First-principles data

DFT-r2SCAN gives Y$_2$C$_2$Te [C2/c] a distance between nearest carbon atoms of 1.32 angstrom, a nearest-neighbour Y–C distance of 2.33 angstrom and a nearest-neighbour Y–Te distance of 3.13 angstrom.
DFT-r2SCAN gives YbRuB$_4$ [Pbam] a distance between nearest boron atoms of 1.73 angstrom, a nearest-neighbour Ru–B distance of 2.25 angstrom and a nearest-neighbour Yb–B distance of 2.60 angstrom.
DFT-r2SCAN predicts that Hf4Ru3Rh [I4/mmm] has a nearest-neighbour Hf–Ru distance of 2.80 angstrom and a nearest-neighbour Hf–Rh distance of 2.81 angstrom.
DFT-r2SCAN predicts that Zr3Ru2Ga4 [C2/m] has a nearest-neighbour Ru–Ga distance of 2.45 angstrom, a nearest-neighbour Zr–Ru distance of 2.79 angstrom and a nearest-neighbour Zr–Ga distance of 2.85 angstrom.
DFT-r2SCAN gives CoNiPd2As2 [Ibam] a nearest-neighbour Co–As distance of 2.31 angstrom, a nearest-neighbour Ni–As distance of 2.36 angstrom and a nearest-neighbour Pd–As distance of 2.45 angstrom.
r²SCAN+rVV10 gives Ag$_2$SiTe$_3$ [Cmc2$_1$] a nearest-neighbour Si–Te distance of 2.48 angstrom and a nearest-neighbour Ag–Te distance of 2.75 angstrom.
r²SCAN+U gives NaTlPuBr$_6$ [P$\bar{3}$1c] a nearest-neighbour Pu–Br distance of 2.77 angstrom, a nearest-neighbour Na–Br distance of 2.97 angstrom and a nearest-neighbour Tl–Br distance of 3.31 angstrom.
r²SCAN+rVV10 gives C$_7$H$_7$N$_3$O$_6$ [P$\bar{1}$] a distance between nearest carbon atoms of 1.36 angstrom.
r²SCAN+rVV10 predicts that C$_8$H$_{20}$S$_2$Si$_2$ [P$\bar{1}$] has a nearest-neighbour C–H distance of 1.09 angstrom, a nearest-neighbour C–S distance of 1.81 angstrom and a nearest-neighbour Si–C distance of 1.86 angstrom.
DFT-r2SCAN predicts that Sc6IrAg5 [Immm] has a nearest-neighbour Sc–Ir distance of 2.79 angstrom and a nearest-neighbour Sc–Ag distance of 2.87 angstrom.
DFT-r2SCAN gives HfNiIr [P6$_3$/mmc] a nearest-neighbour Hf–Ni distance of 2.50 angstrom and a distance between nearest iridium atoms of 2.72 angstrom.
DFT-r2SCAN predicts that Pt$_2$PdGa [Fmmm] has a nearest-neighbour Pd–Ga distance of 2.53 angstrom and a nearest-neighbour Pt–Ga distance of 2.53 angstrom.